First-principles data

PET-OMat-S (machine-learned potential) predicts that GaInPAs (R3m) has a cell volume V (hexagonal axes) of 301.5 Å³ and a number of formula units Z of 3.
r²SCAN+rVV10 gives BiNi2InO6 (R3) a cell volume (hexagonal axes, 30 atoms) of 339.9 Å³.
r²SCAN+rVV10 gives Li₃Rb₃As₂ (R-3m) a cell volume V (hexagonal axes) of 730.1 Å³ and a number of formula units Z of 3.
EAM (force field) gives CoPtCu2 (I4/mmm) a conventional cell volume of 94.69 Å³ and a number of formula units Z of 2.
SevenNet-0+D3(BJ) (machine-learned potential) predicts that InGaSe2 (R3m) has a cell volume (hexagonal axes) of 327.2 Å³, a number of formula units Z of 3 and a volume per atom of 27.27 Å³.
r2SCAN predicts that MnTlBr₃ (Pm-3m) has a cell volume (5 atoms) of 147.9 Å³.
r²SCAN+U predicts that MoP2O7 (Pa-3) has a unit cell volume (Z = 4) of 568.8 Å³.
HSE06 predicts that Sn₂Zn₂SSe₂Te (Pmm2) has a conventional cell volume of 188.6 Å³, a number of formula units Z of 1 and a volume per atom of 23.58 Å³.
r²SCAN+rVV10 predicts that CoCaSi (P4/nmm) has a unit cell volume (6 atoms) of 112.5 Å³.
PET-OMat-S (machine-learned potential) predicts that CrRuFeGa (F-43m) has a unit cell volume of 200.6 Å³ and a number of formula units Z of 4.
TM predicts that AlV₃ (P4/mmm) has a cell volume V of 54.96 Å³ and a number of atoms in the cell of 4.
MACE-MPA-0 (machine-learned potential) predicts that Hf₃SrO₆ (R32) has a unit cell volume (hexagonal axes) of 389.1 Å³ and a number of atoms in the cell of 30.
PBEsol predicts that MoRuCoSi3 (Pmm2) has a unit cell volume (6 atoms) of 86.25 Å³ and a volume per atom of 14.37 Å³.
PBEsol gives RuCoGeSi (P4mm) a volume of the conventional unit cell (Z = 1) of 48.18 Å³.
r2SCAN gives LuMg2 (I4/mmm) a volume of the unit cell of 147.7 Å³, a number of formula units Z of 2 and a volume per atom of 24.62 Å³.
r²SCAN+rVV10 predicts that NiCs₂Po₂ (Immm) has a unit cell volume (10 atoms) of 387.4 Å³.
r²SCAN+rVV10 predicts that InAgCu2Sn8 (I4/mmm) has a cell volume V (24 atoms) of 591.8 Å³.
MACE-MPA-0 (machine-learned potential) gives NbAl₅C₆ (C2/m) a cell volume (24 atoms) of 247.0 Å³.
r²SCAN+rVV10 gives HfAg₂Ba₂Se₅ (C2/m) a volume of the unit cell (20 atoms) of 527.0 Å³.
PET-OMAD-S (machine-learned potential) predicts that Sc3InGa2N6 (P3m1) has a unit cell volume (12 atoms) of 129.7 Å³.
PBE gives PtAg (P-6m2) a conventional cell volume of 32.93 Å³ and a number of atoms in the cell of 2.
r2SCAN gives Al₂Ga₂Hf₃ (Immm) a cell volume of 250.6 Å³ and a number of formula units Z of 2.
HSE06 predicts that Au₂SiS₃ (Cc) has a cell volume of 570.3 Å³ and a number of formula units Z of 4.
r2SCAN gives gamma-tantalum oxide nitride a cell volume of 323.0 Å³ and a number of formula units Z of 8.
PBEsol predicts that Pb₃U (P4/mmm) has a unit cell volume (Z = 1) of 106.3 Å³.
r²SCAN+rVV10 gives Sb2SiSe5 (P-1) a unit cell volume of 481.3 Å³ and a number of atoms in the cell of 16.
r2SCAN predicts that CdMgSe₂ (P-4m2) has a unit cell volume (4 atoms) of 110.0 Å³.
r2SCAN predicts that In₂Pt₂Sr (C2/m) has a unit cell volume of 239.1 Å³ and a number of atoms in the cell of 10.
HSE06 gives Fe₈O₉ (P1) a unit cell volume of 348.5 Å³ and a number of formula units Z of 2.
PET-OMat-S (machine-learned potential) gives Sn₃SiC₄ (P-43m) a conventional cell volume of 117.7 Å³ and a number of formula units Z of 1.
PBEsol gives In2SnN (P63/mmc) a cell volume of 157.7 Å³, a number of formula units Z of 2 and a volume per atom of 19.71 Å³.
LAK predicts that ilmenite cobalt titanium trioxide has a unit cell volume (hexagonal axes) of 315.3 Å³ and a number of atoms in the cell of 30.